* AuPdSe₄ (space group P2/m): r2SCAN meta-GGA mean Pd Bader volume 16.3 Å³, mean Au Bader volume 22.9 Å³, mean Se Bader volume 24.2 Å³
* Nb₃O₁₀U (space group Fddd): r2SCAN+U mean U Bader volume 16.4 Å³, mean Nb Bader volume 9.0 Å³, mean O Bader volume 14.7 Å³
* O₁₅Sc₁₆ (space group R3̄m): r2SCAN meta-GGA mean Sc Bader volume 10.5 Å³, mean O Bader volume 12.3 Å³
* Ge₂Li₃PaSe₆ (space group C2/m): r2SCAN meta-GGA mean Li Bader volume 4.1 Å³, mean Pa Bader volume 19.9 Å³, mean Ge Bader volume 17.8 Å³, mean Se Bader volume 33.5 Å³
* YMgInS4 (space group Imma): r2SCAN meta-GGA mean Y Bader volume 14.1 Å³, mean Mg Bader volume 5.8 Å³, mean In Bader volume 19.4 Å³, mean S Bader volume 31.1 Å³
* C₁₀H₁₄Br₂Ru (space group P1̄): r2SCAN+rVV10 mean Ru Bader volume 15.1 Å³, mean C Bader volume 9.1 Å³, mean H Bader volume 6.6 Å³, mean Br Bader volume 35.5 Å³
* Sr2In (space group Cmcm): r2SCAN meta-GGA mean Sr Bader volume 29.4 Å³, mean In Bader volume 56.2 Å³
* C₁₃H₁₁N (space group P2₁): r2SCAN+rVV10 mean C Bader volume 10.3 Å³, mean H Bader volume 6.2 Å³, mean N Bader volume 13.6 Å³